Y₂ZrN₃ (P-3m1) was studied in DFT-PBEsol, where its shear modulus equals 148 GPa and its E equals 357 GPa. Within DFT-r2SCAN, Na₆Sn₂S₇ (C2/c) is found to have a shear modulus of 9.9 GPa, an E of 26.3 GPa, a Poisson's ratio of 0.32, a ρ_calc of 2.69 g/cm^3, a bulk modulus −V(∂P/∂V) of 24.4 GPa and an A^U of 1.7. Within DFT-r2SCAN, Ga₂ZrSe₂S₂ (R3m) is found to have a shear modulus of 17 GPa and an E of 42 GPa. DyFe₃(BO₃)₄ (P3₁21) was studied in r2SCAN+U, where its shear modulus equals 69.8 GPa, its E equals 184 GPa, its Poisson's ratio equals 0.32, its ρ_calc equals 4.74 g/cm^3, its bulk modulus −V(∂P/∂V) equals 161 GPa and its A^U equals 0.76. Within DFT-r2SCAN, Ba5Ga5Pb (P-6m2) is found to have a shear modulus of 19.5 GPa, an E of 48.5 GPa, a Poisson's ratio of 0.24, a ρ_calc of 5.98 g/cm^3, a bulk modulus −V(∂P/∂V) of 31.1 GPa and an A^U of 0.26. Within DFT-r2SCAN, hexagonal nickel monotelluride is found to have a shear modulus of 34 GPa and an E of 85 GPa. Within r2SCAN+rVV10, GaAlN2 (I-42d) is found to have a shear modulus of 121 GPa and an E of 304 GPa. Zr5Ga2C3 (R-3m) was studied in DFT-r2SCAN, where its shear modulus equals 105 GPa and its E equals 253 GPa. Within DFT-r2SCAN, Mg2Pd3O8 (C2/m) is found to have a shear modulus of 52.4 GPa, an E of 140 GPa, a Poisson's ratio of 0.33, a ρ_calc of 5.60 g/cm^3, a bulk modulus −V(∂P/∂V) of 133 GPa and an A^U of 1.4. Within r2SCAN+rVV10, CaSn₄Te₅ (Immm) is found to have a shear modulus of 28.4 GPa, an E of 70.7 GPa, a Poisson's ratio of 0.24, a ρ_calc of 6.00 g/cm^3, a bulk modulus −V(∂P/∂V) of 45.9 GPa and an A^U of 2.5. Within DFT-r2SCAN, LiAlC (F-43m) is found to have a shear modulus of 146 GPa and an E of 323 GPa. Within r2SCAN+rVV10, ordered AlSb₀.₅P₀.₅ (I-42d) is found to have a shear modulus of 41 GPa and an E of 103 GPa. ordered MgTe₀.₅Se₀.₅ (I-42d) was studied in r2SCAN+rVV10, where its shear modulus equals 15.0 GPa, its E equals 40.5 GPa, its Poisson's ratio equals 0.35, its ρ_calc equals 3.59 g/cm^3, its bulk modulus −V(∂P/∂V) equals 44.3 GPa and its A^U equals 1.2. MnGa₂ (P4/mmm) was studied in DFT-r2SCAN, where its shear modulus equals 46 GPa and its E equals 115 GPa. Zr₂TiN₃ (P-3m1) was studied in DFT-r2SCAN, where its shear modulus equals 165 GPa and its E equals 410 GPa. Ca2MnO3(PO4) (Cm) was studied in r2SCAN+U, where its shear modulus equals 29.9 GPa, its E equals 79.0 GPa, its Poisson's ratio equals 0.32, its ρ_calc equals 3.08 g/cm^3, its bulk modulus −V(∂P/∂V) equals 70.9 GPa and its A^U equals 2.9. Within r2SCAN+rVV10, Ge₂O₃(SO₄) (Pmn2₁) is found to have a shear modulus of 14.1 GPa, an E of 35.7 GPa, a Poisson's ratio of 0.27, a ρ_calc of 3.42 g/cm^3, a bulk modulus −V(∂P/∂V) of 13.8 GPa and an A^U of 5.4. V₃ON (R-3) was studied in DFT-r2SCAN, where its shear modulus equals 113 GPa and its E equals 291 GPa. ZrPtSi2 (Cmcm) was studied in DFT-r2SCAN, where its shear modulus equals 78.6 GPa, its E equals 204 GPa, its Poisson's ratio equals 0.30, its ρ_calc equals 8.66 g/cm^3, its bulk modulus −V(∂P/∂V) equals 167 GPa and its A^U equals 0.18. Within r2SCAN+U, MnSn2F6 (C2/c) is found to have a shear modulus of 11.0 GPa, an E of 25.0 GPa, a Poisson's ratio of 0.14, a ρ_calc of 4.15 g/cm^3, a bulk modulus −V(∂P/∂V) of 11.1 GPa and an A^U of 0.57. ZrTiC2 (R-3m) was studied in DFT-r2SCAN, where its shear modulus equals 175 GPa, its E equals 423 GPa, its Poisson's ratio equals 0.21, its ρ_calc equals 5.83 g/cm^3, its bulk modulus −V(∂P/∂V) equals 241 GPa and its A^U equals 0.00. Within DFT-r2SCAN, TiCoGa₅ (P4/mmm) is found to have a shear modulus of 60.0 GPa, an E of 155 GPa, a Poisson's ratio of 0.29, a ρ_calc of 7.24 g/cm^3, a bulk modulus −V(∂P/∂V) of 122 GPa and an A^U of 0.26. Within DFT-r2SCAN, pyrochlore lanthanum dititanate (Fd-3m) is found to have a shear modulus of 94 GPa and an E of 243 GPa. Within DFT-PBEsol, Y₃Pt (Pnma) is found to have a shear modulus of 20 GPa and an E of 53 GPa.